Computed values

Compound & Symmetry & Functional & Remark & Result \\
\hline
hexagonal Al$_{4}$LiNa$_{3}$C$_{4}$ & P$\bar{6}$m2 & PBEsol & - & unit cell volume 177.7 Å³; number of formula units Z 1 \\
alabandite (manganese sulfide) & - & r²SCAN & not the ground state & conventional cell volume 142.2 Å³; number of formula units Z 4; volume per atom 17.77 Å³ \\
monoclinic InSc$_{2}$N$_{3}$ & C2/m & LDA & - & unit cell volume 273.3 Å³; number of formula units Z 4 \\
rhombohedral PdBaO$_{3}$ & R$\bar{3}$ & PET-OMat-S (machine-learned potential) & - & volume of the conventional unit cell (hexagonal axes) 477.1 Å³; number of formula units Z 6; volume per atom 15.90 Å³ \\
B2NP & R3m & GFN1-xTB (tight binding) & - & unit-cell volume (hexagonal axes) 107.7 Å³; number of formula units Z 3 \\
tetragonal CoSr$_{5}$P$_{4}$ & P$\bar{4}$m2 & r²SCAN & - & volume of the unit cell (10 atoms) 275.2 Å³ \\
ZnIr2Se4 & Fd-3m & PBEsol & - & unit-cell volume 1141 Å³; number of formula units Z 8 \\
tetragonal GaBAs$_{2}$ & I$\bar{4}$2d & SevenNet-0 (machine-learned potential) & - & volume of the conventional unit cell 290.3 Å³; number of atoms in the cell 16 \\